Task: estimate the r²SCAN result for ZrPtSn [Pnma].
Answer: calculated density 11.33 g/cm³, formation energy ΔE_cp relative to the most competing phases 344 meV per atom, cohesive energy per atom 5.66 eV atom⁻¹ and density of states at the Fermi level 0.10 per eV per atom

Q: What does r²SCAN give for Cs2Mg2(SO4)3 [P3, no. 143]?
A: The ε_∞ (r2SCAN) is 2.26.

Q: What does RPBE give for ordered Zn0.4Cd0.4Hg0.2Se [P3m1, no. 156] (remark: doubtful: it includes the strain energy of another functional's geometry)?
A: The E_f is -0.56 eV atom⁻¹.

Task: estimate the PBE result for merenskyite (palladium ditelluride) (biaxially strained by +1.2% in the (0001) plane) (remark: without LO-TO splitting).
Answer: highest Γ-point phonon frequency 173 cm-1

Q: What does r²SCAN give for CaMgOsH6 [F-43m, no. 216]?
A: The ε(0) is 15.8.

Task: estimate the HSE06 result for Li2MgS2 [P-3m1, no. 164].
Answer: calculated bandgap energy 4.37 eV

Q: What does r²SCAN give for Si3P2 [C2/m, no. 12]?
A: The net magnetic moment μ is 0.00 μB/atom.

Task: estimate the r²SCAN result for SrPtPb3 [I4mm].
Answer: mean atomic volume 29.3 A^3/atom

Q: What does PBE give for 6H-SiC [P63mc]?
A: The calculated bandgap energy is 2.03 eV.
When it is measured, the band gap is 2.86 eV (6H, 300 K).

Q: What does r²SCAN give for manganese(III) orthophosphate (MnPO4) [C2/c, no. 15]?
A: The calculated density is 3.78 g/cm³, the formation energy ΔE_cp relative to the most competing phases is -46 meV per atom and the cohesive energy per atom is 5.29 eV atom⁻¹.
When MnPO4 (purpurite, Pnma) is measured, the density is 3.4 g/cm³.

Q: What does PBE give for YZrAs [P4/nmm, no. 129]?
A: The calculated density is 6.29 g/cm³, the formation energy ΔE_cp relative to the most competing phases is 34 meV per atom, the cohesive energy per atom is 5.46 eV atom⁻¹ and the density of states at the Fermi level is 0.99 per eV per atom.

Task: estimate the PBEsol result for LaGa6 [Pm-3m].
Answer: E_f 0.28 eV atom⁻¹